According to r2SCAN+U+rVV10, hexagonal CsNiBr<sub>3</sub> (cesium nickel bromide) (P6<sub>3</sub>/mmc, No. 194) (at a temperature of 300 K) has a lattice thermal conductivity of 1.1 W/(m K), an isotopically pure lattice thermal conductivity of 1.1 W/(m K), a lattice thermal conductivity in 100 nm grains of 0.99 W/(m K), a lattice thermal diffusivity of 0.82 mm²/s, an isochoric heat capacity of 1.35 MJ/(m³ K) and a heat capacity weighted anharmonic linewidth percent of frequency of 4.0.
At the r²SCAN level, tetragonal AgCd<sub>2</sub>AlO<sub>4</sub> (I-42m, No. 121) (at a temperature of 300 K) shows a lattice thermal conductivity (a) of 1.2 W/(m K), a lattice thermal conductivity (b) of 1.2 W/(m K) and a lattice thermal conductivity (c) of 1.1 W/(m K).
At the r²SCAN level, tetragonal PrBi<sub>2</sub>O<sub>4</sub>Br (P4/mmm, No. 123) (at a temperature of 300 K) shows a lattice thermal conductivity of 5.7 W/(m K), an isotopically pure lattice thermal conductivity of 5.8 W/(m K), a lattice thermal conductivity in 100 nm grains of 4.2 W/(m K), a lattice thermal diffusivity of 2.9 mm²/s, an isochoric heat capacity of 1.96 MJ/(m³ K) and a heat capacity weighted anharmonic linewidth percent of frequency of 3.1.
At the r²SCAN level, rhombohedral ScCrS<sub>3</sub> (R-3, No. 148) (at a temperature of 300 K) shows a lattice thermal conductivity (a) of 8.8 W/(m K), a lattice thermal conductivity (b) of 8.8 W/(m K) and a lattice thermal conductivity (c) of 11 W/(m K).
At the r²SCAN level, orthorhombic CdAsP (I2<sub>1</sub>2<sub>1</sub>2<sub>1</sub>, No. 24) (at a temperature of 600 K) shows a lattice thermal conductivity of 2.0 W/(m K), an isotopically pure lattice thermal conductivity of 2.0 W/(m K), a lattice thermal conductivity in 100 nm grains of 1.4 W/(m K), a lattice thermal diffusivity of 1.2 mm²/s, an isochoric heat capacity of 1.70 MJ/(m³ K) and a heat capacity weighted anharmonic linewidth percent of frequency of 3.5.
According to r²SCAN, plattnerite (lead dioxide) (at a temperature of 600 K) has a lattice thermal conductivity of 5.7 W/(m K), an isotopically pure lattice thermal conductivity of 5.7 W/(m K), a lattice thermal conductivity in 100 nm grains of 4.7 W/(m K), a lattice thermal diffusivity of 2.0 mm²/s, an isochoric heat capacity of 2.78 MJ/(m³ K) and a heat capacity weighted anharmonic linewidth percent of frequency of 4.8.
According to r²SCAN, InHfSbO6 (P-31c) (at 300 K) has a lattice thermal conductivity (a) of 10 W/(m K), a lattice thermal conductivity (b) of 10 W/(m K) and a lattice thermal conductivity (c) of 8.2 W/(m K).
At the r²SCAN level, monoclinic Na<sub>2</sub>Ge<sub>3</sub>P<sub>3</sub> (C2/m, No. 12) (at a temperature of 300 K) shows a lattice thermal conductivity of 1.6 W/(m K), an isotopically pure lattice thermal conductivity of 1.6 W/(m K), a lattice thermal conductivity in 100 nm grains of 1.3 W/(m K), a lattice thermal diffusivity of 0.97 mm²/s, an isochoric heat capacity of 1.67 MJ/(m³ K) and a heat capacity weighted anharmonic linewidth percent of frequency of 3.5.